Simulation summary

formula; space group; system; method; remark; result
Sr6AsP2At3; C2/m; -1% uniaxial strain along [100]; HSE06 hybrid DFT; -; calculated smallest direct gap 2.217 eV
cubic SrCaSi; F-43m; V_{Sr}×, 24-atom cell, from the pure elements; MACE-MPA-0+D3(BJ) (machine-learned potential); -; formation energy 2.62 eV
tetragonal Hf4MoGe3; I4/mcm; -; r2SCAN meta-GGA; -; "nearest neighbours (Ge–Ge) 2.64 Å; nearest neighbours (Mo–Mo) 2.64 Å; nearest neighbours (Mo–Ge) 2.67 Å; nearest neighbours (Hf–Ge) 2.77 Å"
tetragonal Fr4O5At; I4; -; r2SCAN+rVV10; -; "field gradient Vzz (Fr) 25.5 ×10²¹ V/m²; field gradient's asymmetry (Fr) 0.89; field gradient Vzz (At) -31.2 ×10²¹ V/m²; field gradient's asymmetry (At) 0.00"
orthorhombic WAl2; Cmcm; at 6 GPa; optB86b-vdW; -; density of states within about 0.2 eV of the Fermi level 0.262 states/eV per atom
C12H18Cd3N12O2S4; P-1; -; r2SCAN+rVV10; -; bulk modulus 14 GPa
orthorhombic SrMoO4; Cmcm; at 300 K; r2SCAN meta-GGA; -; "lattice thermal conductivity within one 100 nm grain (a) 3.5 W/(m K); lattice thermal conductivity within one 100 nm grain (b) 3.0 W/(m K); lattice thermal conductivity within one 100 nm grain (c) 2.2 W/(m K)"
hexagonal Y3PtAl3Ge2(10-10); P-62m; Y termination above Ge; r2SCAN meta-GGA; -; outer atoms move out from slab middle (Y) -0.07 Å
K3Y3USe8; R-3m; -; r2SCAN+rVV10; -; magnetic moment 0.00 μB/atom
tetragonal ZrCrAl6; P4/mmm; -; r2SCAN meta-GGA; -; "interband ε2 (3 eV) 24; interband ε2 (5 eV) 13"
monoclinic Mg3Hf2TiN6; C2/m; -; r2SCAN meta-GGA; -; "hole mass (at 24° from [101]) 0.45 m_e; hole mass (along b) 0.53 m_e; hole mass (at 18° from [10−1]) 1.8 m_e"
rhombohedral ordered GeTe0.875Se0.125; R3m; F_{Te}, site 9b at 0.17 0.83 0.6; r2SCAN+rVV10 with HSE06 band edges; -; "zero phonon line (hole capture at charge 0) 0.45 eV; relaxation energy (hole capture at charge 0) 0.37 eV"
tetragonal ZnAc2O4; I4/mmm; -1% biaxial strain in the (001) plane; HSE06 hybrid DFT; -; volume 14.6 Å³/atom
tetragonal Pt8Al21(101); I4_1/a; Al termination above PtAl2; r2SCAN meta-GGA; -; work function 4.30 eV
4H-SiC; P63mc; Ba on C's site, site 2b at 1/3 2/3 0.44, in the growth that favours it most; r2SCAN with HSE06 band edges; further charges may be stable; formation energy with Fermi level at valence band top (charge -2) 19.14 eV
cubic CsO4Br; F-43m; -; DFT-LDA; -; lowest optical phonon at the zone centre (negative if imaginary) 33.84 cm⁻¹
SnGeO3; R-3; electrons; r2SCAN + SOC; -; "highest power factor over relaxation time (300 K) 19 ×10¹⁰ W/(m K² s); highest power factor over relaxation time (600 K) 38 ×10¹⁰ W/(m K² s); highest power factor over relaxation time (900 K) 55 ×10¹⁰ W/(m K² s)"
orthorhombic MgMnF4; Cmmm; -; r2SCAN+U; -; magnetic moment 0.83 μB/atom
tetragonal La3GdO4Br4; P4mm; -; r2SCAN shifted to the HSE06 gap; -; "refractive index at long wavelengths 1.98; electronic permittivity 3.94; refractive index at 589 nm 2.02; birefringence at long wavelengths 0.062; birefringence at 589 nm 0.065; Abbe number 39"
FeZrB glass (atomic ratio Fe:Zr:B = 56:19:25); -; -; r2SCAN meta-GGA; a learned potential made the glass; "density 6.986 g/cm³; formation energy -0.092 eV/atom"
Mn5Ga2Ge; I-4m2; -; PET-OMat-S (machine-learned potential); not the ground state; elastic Debye temperature 452.5 K
orthorhombic LiMgGe; Pmmn; -; r2SCAN meta-GGA; -; "quadrupole coupling size (Mg) 1.71 MHz; highest NQR line (Mg) 0.472 MHz; field gradient Vzz (Ge) 16.5 ×10²¹ V/m²; field gradient's asymmetry (Ge) 0.47; quadrupole coupling size (Ge) 78.1 MHz; highest NQR line (Ge) 12.8 MHz"
monoclinic SrBiGaS4; P2_1/m; -; r2SCAN+rVV10; -; "energy above hull 80 meV/atom; cohesive energy 3.97 eV/atom; density 4.83 g/cm³; formation energy with spin-orbit coupling -1.090 eV/atom"
alpha-Cu3V2O8; P-1; -; r2SCAN+U; without scattering by spins; "lattice thermal conductivity along a at 300 K by the Boltzmann equation in r2SCAN+U 3.06 W/(m K); lattice thermal conductivity along b at 300 K by the Boltzmann equation in r2SCAN+U 1.99 W/(m K); lattice thermal conductivity along c at 300 K by the Boltzmann equation in r2SCAN+U 2.80 W/(m K); lattice thermal conductivity in its best direction at 300 K by the Boltzmann equation in r2SCAN+U 3.80 W/(m K); mean lattice thermal conductivity with one isotope of each element at 300 K by the Boltzmann equation in r2SCAN+U 2.62 W/(m K)"
tetragonal YLu3Zn2In2; I4mm; -; SevenNet-l3i5 (machine-learned potential); doubtful: it relaxed to a cell whose proportions differ from the given one's by over 8%; formation energy -0.40 eV/atom
cubic CsAgSiTe3; P2_13; -; HSE06 hybrid DFT; -; calculated least direct gap 2.18 eV
orthorhombic CaZrO3; Cmcm; -; HSE06 hybrid DFT; -; calculated band gap 5.23 eV
monoclinic ZnP2; -; Si_{P}, site 4e at 0.08 0.74 0.89; DD-RSH-CAM; -; "zero phonon line (hole capture at charge -1) 0.99 eV; relaxation energy (hole capture at charge -1) 0.16 eV; mean phonon energy (hole capture at charge -1) 36 meV; lower bound on the Huang Rhys factor (hole capture at charge -1) 4.6; classical barrier to nonradiative capture (hole capture at charge -1) 1.05 eV; emission peak if radiative (hole capture at charge -1) 0.83 eV"
Ag2MnSnBr6; R-3; -; r2SCAN+U+rVV10; -; "electron mass (in the ab plane) 1.1 m_e; electron mass (along c) 1.9 m_e"
Fm-3m Ag(110) contact to R-3m RbErS2(10-14), coincidence cell 3; -; -; r2SCAN+rVV10 with HSE06 band edges; "this method failed a lab check: a barrier's change between two metals on one substrate; 4f levels left out"; "electron barrier 0.815 eV; hole barrier 2.35 eV"
monoclinic PtSnSeS2; C2/m; -1.5% biaxial strain in the (010) plane; HISS; -; calculated smallest direct gap 2.346 eV
rhombohedral KCrSe2; R3m; -; r2SCAN shifted to the HSE06 gap; -; "refractive index at 589 nm (across c) 3.49; refractive index at 589 nm (along c) 2.81"